First-principles data

1. Al₃Cu₂NiHfY₂ (#38): r2SCAN meta-GGA resistivity times mean free path along worst axis 21.0 ×10⁻¹⁶ Ω m²